Simulation summary

- beta-GaS: r2SCAN meta-GGA E_f -0.78 eV per atom; vs experimental value: formation enthalpy = -209.3 kJ/mol (298 K)
- F6HfPb [#225]: r2SCAN meta-GGA average volume per atom 22.2 Å^3/atom
- 3R-MoSSe [#160], 2D slab, 2 layers thick: PBE+D3(BJ) cleaving energy 0.62 J/m2
- PoZn [#216]: HSE06 hybrid DFT theoretical minimum direct energy gap 0.54 eV
- Re2Al [I4/mmm]: DFT (PBE) net spin moment 0.00 μB/atom
- GaP doped to 10^19.45 cm⁻³ with carbon and heat-treated at 550 °C following growth at 845 °C in 10^0 bar of hydrogen with the anion chemical potential a fraction 0.5 of the way from the anion-poor to the anion-rich limit: r²SCAN log₁₀ of the hole density in cm⁻³ 18.63, acceptor energy level 0.0392 eV, chemical-potential supersaturation 1.46 eV
- AgBr3Cs [#140]: r2SCAN meta-GGA ρ 4.92 g/cc, cohesive energy E_c 2.61 eV per atom, total DOS at the Fermi energy 0.20 per eV per atom
- AuInBi [P4/nmm]: DFT (PBEsol) (remark: doubtful) DOS near E_F (about ±0.2 eV) 0.400 states/eV per atom